Computed values

formula & space group & method & unit cell volume (hexagonal axes) [Å³] & number of formula units Z \\
\hline
rhombohedral HfSi$_4$C$_5$ & R3m, No. 160 & PET-OMat-S (machine-learned potential) & 347.6 & 3 \\